Hg6TeS5 in P31m, trigonal | PET-OMat-S+D3(BJ) (machine-learned potential) | cell volume per atom: 27.4 A^3/atom
YAuTe2 in Cc, monoclinic | r2SCAN+rVV10 | Te 5p-band center vs. VBM (occupied states): -2.72 eV
Ca2Ir2ZnAl3 in Cm, monoclinic | r2SCAN | second-order elastic constant C11: 87.8 GPa | second-order elastic constant C12: 20.2 GPa | second-order elastic constant C13: 26.9 GPa | second-order elastic constant C22: 112 GPa | second-order elastic constant C23: 70.5 GPa | second-order elastic constant C33: 115 GPa
BaMgAsF in P4/nmm, tetragonal, Nd_Ba center | r2SCAN with HSE06 band edges (remark: further charges may be stable) | FWHM at room temperature of the luminescence from hole capture by a centre of charge 0: 0.34 eV
RuZnP in Pnma, orthorhombic | r2SCAN | abs. cross section per particle volume (small sphere in water, 400–700 nm): 9.9 μm²/μm³ | abs. cross section per particle volume (small sphere in water, 700–1350 nm): 4.9 μm²/μm³
Ag2LiSbTe4 in I-42m | r2SCAN | elastic stiffness constant C33: 41.96 GPa | elastic stiffness constant C44: 15.83 GPa | Poisson's ratio (Voigt–Reuss–Hill average): 0.348 | longitudinal acoustic velocity (polycrystalline average): 2.901 km s⁻¹ | speed of sound (shear waves, polycrystal): 1.402 km s⁻¹ | Debye characteristic temperature from elastic data: 145.9 K
Ba2RhIrSn4 in Amm2 | r2SCAN | plasma energy ħω_p: 3.83 eV | vF,rms: 5.92 ×10⁵ m/s | ρ0λ product: 20.8 ×10⁻¹⁶ Ω m² | smallest principal plasma frequency: 2.82 eV | ħω_p (max): 4.68 eV | ρ0λ along the best axis: 14.5 ×10⁻¹⁶ Ω m²
Ba2LaRh (1 0 0) surface in P4/nmm, tetragonal, film 8.2 angstroms in thickness | PET-OMat-S (machine-learned potential) | surface formation energy: 0.42 J/m2
Ba3GaAs3 in Pnma, orthorhombic | r2SCAN+rVV10 | ΔEf: -1.24 eV atom⁻¹
AgGa2AsTe2 in I-4m2, tetragonal | PET-OMat-S (machine-learned potential) | highest Gamma-point phonon wavenumber of the calculated cell: 232.8 cm-1
moëloite (Pb6Sb6S17) | r2SCAN | electron effective mass along [001]: 0.27 m0 | me* along a: 0.80 m0 | effective mass of electrons along the crystallographic b axis: 0.82 m0
Cs2PuS3 in P2_1/m, monoclinic | HSE06 | calculated Eg (direct): 1.62 eV
BaAl2Te4 in P4/nbm | r2SCAN+rVV10 | minimum anti-site pair energy: 4.38 eV
P-3m1 Ag2F(10-10) on an I4_1/amd HfSiO4(110) substrate, lattice match 2 | r2SCAN+rVV10 (remark: this method failed a lab check: work of separation) | work of separation: 1.26 J/m2
SrZn2O3 in Immm, orthorhombic, at T = 300 K | r2SCAN | phonon thermal conductivity (κph): 4.6 W/m-K | κ_lat without phonon-isotope scattering: 4.6 W/m-K | phonon thermal conductivity for a grain size of 100 nm: 3.5 W/m-K | thermal diffusivity of the lattice: 1.6 mm²/s | volumetric heat capacity at constant volume: 2.87 MJ/(m³ K) | heat-capacity-weighted anharmonic linewidth (% of frequency): 5.0
MnCo2Ni5 in Cmmm, orthorhombic | r2SCAN (remark: doubtful: it includes the strain energy of another functional's geometry) | ΔEf: -0.05 eV atom⁻¹